r2SCAN predicts that Au3Ba2MgSn4 (No. 115) has a 5p-projected electron count per Sn site in the occupied bands of 3.3 and a band center ε_5p − EF of occupied Sn states of -2.52 eV.

r²SCAN+U gives CoCrFeO4 (No. 91) an energy above the ground-state hull of 8 meV per atom and a D_calc of 5.17 g/cm³.

HSE06 predicts that the (001) surface of Pd8AuSn2 (C2/m) (12.1 Å film) has a calculated bandgap energy of 0.00 eV.

r²SCAN + SOC predicts that CaCl6GeMg (No. 102) has a VB spin splitting of 0.00 meV and a magnitude of the conduction-band spin splitting of 51 meV.

HSE06 gives the (100) surface of O11Zr6 (No. 25) (terminated by ZrO2 (out of Zr3O6), with Zr3O5 beneath, from the bulk band edges) a surface ionization potential (IP) of 3.40 eV.

r2SCAN predicts that Ag2CdGeS4 (No. 121) has a Frohlich constant for electrons of 0.420, an electron-polaron binding energy Eb of 13 meV, a m*_pol (electron) of 0.17 m₀, a valence-band Fröhlich constant of 0.916, a binding energy of the hole polaron of 29 meV and a m_pol (holes) of 1.1 m₀.

r2SCAN gives AgCuY (No. 63) an electron-phonon coupling constant λ of 0.359 and an electron mean free path (EMFP) at 300 K of 7.591 nm.

HSE06 gives O12PdPu3Rb2 (No. 12) a calculated bandgap energy of 0.46 eV.

HSE06 predicts that AgBiCo2F8 (No. 65) has a size of the largest magnetic moment inside any cobalt atomic sphere of 2.64 μ_B.

r²SCAN+rVV10 predicts that BiCaGaIn (No. 47) has an avg. Bader vol. (Ca) of 14.4 Å^3, an avg. Bader vol. (In) of 27.6 Å^3, an avg. Bader vol. (Ga) of 25.4 Å^3 and an avg. Bader vol. (Bi) of 35.2 Å^3.

r2SCAN gives C2GaInV4 (No. 187) a reflectance at 450 nm of 54 %, a reflectance at 550 nm of 53 %, a reflectance at 633 nm of 53 % and a reflectance at 650 nm of 53 %.

HSE06 gives the (110) surface of ordered Mg0.5Zn0.5Ag (No. 225) (4.5 Å film) a work function φ of 3.90 eV.

PET-MAD-S 1.6 (machine-learned potential) gives AuCuF6 (No. 148) a ΔEf of -1.34 eV/atom.

LDA (VWN) predicts that NbS (P63/mmc) (started as wurtzite) (remark: doubtful) has a density of states within about 0.2 eV of the Fermi energy of 1.096 states/eV per atom.

r²SCAN+rVV10 predicts that Cl6DyEr (No. 5) has an electron effective mass m* (in-plane) of 1.2 m₀, a me* (DOS) of 1.8 m₀, an effective conduction band density of states (300 K) of 5.9e+19 cm⁻³, a CB1–CB2 separation of 0.08 eV, an effective hole mass of 2.0 m₀ and a hole effective mass parallel to the layers of 5.0 m₀.

As measured, CsI (Pm-3m) has an electronic permittivity of 3.09 (298 K). HSE06 predicts that CsCl-type CsI (Pm-3m) has an electronic part of the relative permittivity (εel) of 3.03.